Calculated properties

At the r²SCAN level, B3 AlAs shows an electronic dielectric permittivity εel (r2SCAN meta-GGA) of 8.18. Experimentally, it has an electronic permittivity of 8.16 (zincblende).

According to r²SCAN+rVV10, the TaC(100)/monolayer Sb₂Te₃ junction has an unrelaxed work of separation W_sep of 0.779 J/m^2, a sheet-to-surface distance of 2.982 Å and a contact work function of 3.622 eV.

At the r²SCAN level, Ca2PtH4 [Pmmn] shows a convex hull distance ΔE_hull of 16 meV/atom, an atomization energy per atom of 3.44 eV per atom, a mass density of 4.90 g/cm^3 and an energy of formation including the spin-orbit interaction of -0.695 eV per atom.

At the r²SCAN level, tetragonal MgTiAuIn [P4mm] shows a Fermi-level density of states of 0.37 per eV per atom.

At the r²SCAN level, orthorhombic CaPbGa₄O₈ [Imm2] shows a number of electrons in occupied 6s states per Pb atom of 1.8, a mean energy of the filled lead 6s states measured from the valence band edge of -5.49 eV, a number of electrons in occupied 6p states per Pb atom of 0.8, a mean energy of the filled lead 6p states measured from the valence band edge of -2.27 eV, a number of electrons in occupied 4s states per Ga atom of 0.5 and a mean energy of the filled gallium 4s states measured from the valence band edge of -5.19 eV.

According to r²SCAN+DMFT at 600 K with a fixed double counting, hexagonal ordered Zr₀.₅Ti₀.₅Mn₂ [P6₃mc] (double counting: fixed, bands: r2scan, kelvin: 600) has a smaller of the magnetic-ion shares of the valence and conduction band edge states in DMFT, taken as 0 when no gap exists or a wide band sets it of 0.00 %.

At the r²SCAN level, cubic CaIn₇ [Fm3̄m] shows an abs. cross section per particle volume (small sphere in water, 400–700 nm) of 5.9 μm²/μm³ and an abs. cross section per particle volume (small sphere in water, 700–1350 nm) of 1.2 μm²/μm³.

According to r²SCAN+U+rVV10, rhombohedral MnTiF₆·6H₂O [R3̄] has a number of electrons in occupied 1s states per H atom of 0.3, a mean energy of the filled hydrogen 1s states measured from the valence band edge of -8.35 eV, a number of electrons in occupied 2p states per F atom of 5.6 and a mean energy of the filled fluorine 2p states measured from the valence band edge of -4.85 eV.

At the r²SCAN with HSE06 band edges level, Zr on Y's site in M'-YTaO4 [P2/c] (in the growth that favours it most) shows a formation energy for EF in the middle of the band gap of -1.09 eV.

At the r²SCAN level, LTT La₂NiO₄ shows an average spin moment per Ni atom including induced moments of 1.82 Bohr magnetons.

At the r²SCAN level, monoclinic Ta₁₂MoO₃₃ [C2] shows a convex hull distance ΔE_hull of 0.0 meV/atom, an atomization energy per atom of 7.25 eV per atom, a mass density of 7.31 g/cm^3 and an energy of formation including the spin-orbit interaction of -3.011 eV per atom.

According to r²SCAN0, rocksalt AgBr (remark: of the electrons alone, at long wavelengths) has a refractive index of 2.12 and a birefringence δ of 0.000. In the lab, it shows a refractive index of 2.2 (infrared).

According to r²SCAN, orthorhombic NiPd₆Ga₂ [Fmmm] has a plasma frequency ωp of 4.07 eV, a Fermi-surface rms average of vF of 4.90 ×10⁵ m/s, a product of resistivity and mean free path of 15.8 ×10⁻¹⁶ Ω m², a minimum unscreened plasma frequency of 3.78 eV, a max. plasma freq. of 4.56 eV and a ρ × λ (best axis) of 12.8 ×10⁻¹⁶ Ω m².

At the r²SCAN with HSE06 band edges level, N replacing O in monoclinic BaIn₂O₄ [P2₁/m] (Wyck. 2e, frac. coords 0.15 0.25 0.07, defect's lowest-energy growth limit) (remark: further charges may be stable) shows a defect formation energy of the 0 charge state for EF at the valence band edge of 2.96 eV and a defect formation energy of the -1 charge state for EF at the valence band edge of 4.77 eV.

According to r²SCAN+U, orthorhombic W₃O₈ [Pbam] has an elastic constant C44 of 48.8 GPa, an elastic constant C55 of 73.5 GPa and an elastic constant C66 of 48.0 GPa.

According to r²SCAN+rVV10, S replacing O (next to 3 Ge) in orthorhombic ordered Ge₀.₅Si₀.₅O₂ [Pmmm] (1 in every 32 substituted) (remark: doubtful: it includes the strain energy of another functional's geometry) has an energy of substitution of 7.05 eV.